{"compound": "MgTiPdIn", "space_group": "P4mm", "method": "LAK", "remark": "doubtful", "average electron speed at the Fermi level [10⁵ m/s]": 3.247}
{"compound": "Hf2FeRh", "space_group": "P4/mmm", "method": "PET-OMat-S (machine-learned potential)", "lowest zone-center optical phonon frequency (negative if imaginary) [cm-1]": 78.65}